First-principles data

## Mg2RuCd (Imm2)
r²SCAN-L results
conventional cell volume (Z = 2): 138.2 Å³